First-principles data

Ba4GeP in P4/mmm; r2SCAN+SOC; density of states within about 0.2 eV of the Fermi level 0.627 states/eV per atom
trigonal VPtTe3S in P3m1; r2SCAN+SOC; density of states within about 0.2 eV of the Fermi level 0.499 states/eV per atom; largest spin moment on one atom 2.016 μB; largest orbital moment on one atom, in size 0.043 μB
rhombohedral NiCo2Ru in R3m; DFT (r2SCAN); density of states within about 0.2 eV of the Fermi level 1.089 states/eV per atom; mean Fermi velocity 3.059 10⁵ m/s; spin polarisation near the Fermi level -31.65 %; largest spin moment on one atom 2.017 μB
tetragonal NiLaSb2 in P4/nmm; optB88-vdW; density of states within about 0.2 eV of the Fermi level 0.635 states/eV per atom
Sr3MnO in Pm-3m; hybrid DFT (HSE06); density of states within about 0.2 eV of the Fermi level 0.435 states/eV per atom; largest spin moment on one atom 4.715 μB
full-Heusler Co2MnGe, +0.8% uniaxial strain along [111]; LAK; density of states within about 0.2 eV of the Fermi level 0.367 states/eV per atom; mean Fermi velocity 5.183 10⁵ m/s; spin polarisation near the Fermi level 37.54 %; largest spin moment on one atom 3.304 μB [measured: unstrained Co2MnGe (Fm-3m): ordered moment 3.61 μB (for Mn, spin moment, neutron scattering)]
monoclinic Pb5Si3 in Pm; DFT (r2SCAN); density of states within about 0.2 eV of the Fermi level 0.172 states/eV per atom
rhombohedral Zn2CuLa in R3m; rSCAN; density of states within about 0.2 eV of the Fermi level 0.714 states/eV per atom; mean Fermi velocity 4.072 10⁵ m/s
Ta2Nb3W in R-3m; mBEEF; density of states within about 0.2 eV of the Fermi level 0.439 states/eV per atom
rhombohedral Ni2Ru5 in R-3m, (11-20) facet, 4.0 Å film; DFT (r2SCAN); density of states within about 0.2 eV of the Fermi level 1.370 states/eV per atom
delta-platinum dibismuthide, (010) facet, 10.2 Å film; vdW-DF-cx; density of states within about 0.2 eV of the Fermi level 0.502 states/eV per atom
Ta6Cr5Mn in Immm, (001) surface, 19.4 Å film; r2SCAN+rVV10; density of states within about 0.2 eV of the Fermi level 0.944 states/eV per atom